Simulation summary

Within PBEsol, Sn2MgO3 (Pmn2_1, no. 31) (+1% (001) biaxial strain) is found to have a hole mass (harmonic mean over directions) of 0.502 m_e, a median energy of the optical transitions of 3.494 eV, an energy relative to the unstrained cell of 0.520 meV/atom and a mean in-plane stress, positive in tension of 0.555 GPa.
Within r2SCAN+U+rVV10, Rb2HgFeBr6 (C2/m, no. 12) is found to have a nearest neighbours (Fe–Br) of 2.58 Å, a nearest neighbours (Hg–Br) of 2.64 Å and a nearest neighbours (Rb–Br) of 3.44 Å.
Zn6Ga8Al (P-31m) was studied in r2SCAN, where its electrons per atom (filled shells, Zn 3d) equals 9.9, its band centre from the Fermi level (filled shells, Zn 3d) equals -7.89 eV, its electrons per atom (filled shells, Ga 4s) equals 1.4, its band centre from the Fermi level (filled shells, Ga 4s) equals -5.83 eV, its electrons per atom (filled shells, Ga 4p) equals 2.3 and its band centre from the Fermi level (filled shells, Ga 4p) equals -3.84 eV.
Within HSE06, CuRhAsO6 (P-31c, no. 163) is found to have a calculated least direct gap of 0.44 eV.